DFT results

Ru3B4 (P63/mmc)
functional: r2SCAN
unit cell volume (14 atoms): 133.7 Å³

InB4P3As2 (R3m)
functional: vdW-DF2
volume of the conventional unit cell (hexagonal axes): 505.4 Å³
number of formula units Z: 3
volume per atom: 16.85 Å³

MnO (P63mc)
functional: r2SCAN
remark: not the ground state
unit-cell volume: 108.4 Å³
number of formula units Z: 4

Pd2HfP2 (P-3m1)
functional: r²SCAN-L
volume of the unit cell (Z = 1): 82.74 Å³